Computed values

1. cobalt(II) selenide (space group Pmmn, #59): r²SCAN+rVV10 minimum Co–Se interatomic distance 2.34 Å
2. SnGe2Te3 (space group Immm, #71): r²SCAN+rVV10 minimum Ge–Te interatomic distance 2.96 Å, minimum Sn–Te interatomic distance 3.04 Å